First-principles data

| compound | symmetry | functional | remark | result |
|---|---|---|---|---|
| Sr2PdO3 | Immm | r2SCAN + spin-orbit coupling | The undoped crystal's own electrons and holes change the coefficient by 10 μV/K or more up to 10¹⁹ per cm³ at 600 K and up to 10²⁰ at 900 K, and the second set's often at heavier doping and lower temperature too. Those values, of which some even have their sign reversed, hang on the gap, and on giving electrons and holes the same relaxation time. r2SCAN usually makes a gap too narrow. HSE06 gives these bands a gap of 2.03 eV | undoped Seebeck coefficient (c, 300 K) -944 μV/K; undoped Seebeck coefficient (c, 600 K) -467 μV/K; undoped Seebeck coefficient (c, 900 K) -242 μV/K |
| Sr2CaIn2As4 | C2/m | r2SCAN + spin-orbit coupling | The undoped crystal's own electrons and holes change the coefficient by 10 μV/K or more up to 10¹⁸ per cm³ at 600 K and up to 10¹⁹ at 900 K, and the second set's often at heavier doping and lower temperature too. Those values, of which some even have their sign reversed, hang on the gap, and on giving electrons and holes the same relaxation time. r2SCAN usually makes a gap too narrow. HSE06 gives these bands a gap of 0.73 eV | undoped Seebeck coefficient (300 K) -288 μV/K; undoped Seebeck coefficient (600 K) -152 μV/K; undoped Seebeck coefficient (900 K) -112 μV/K |